monoclinic C₂O₂Tl in #12; DFT-r2SCAN; volumetric mass density 5.14 g/cc; E_compound − E_competing phases 279 meV atom⁻¹; cohesive energy Ec 5.26 eV per atom
tetragonal CsMnO₄Rb₂ in #121; r2SCAN+U; volumetric mass density 4.08 g/cc